DFT results

r2SCAN+rVV10 gives Pm-3m Ni3Si(110) on Fm-3m HgPo(110) a minimum distance across the interface d_min of 2.55 angstrom.
r2SCAN+rVV10 gives Sb(0001)/rhombohedral LaAlO₃(011̄2) a minimum distance across the interface d_min of 1.99 angstrom.
r2SCAN+rVV10 predicts that Cr₃C₂(001)/SnO₂(100) has a minimum distance across the interface d_min of 1.66 angstrom and a potential step due to the interface dipole of -1.33 eV.
r2SCAN+rVV10 predicts that Ti₂AlC(0001)/B₄C(010) has a minimum distance across the interface d_min of 2.01 angstrom.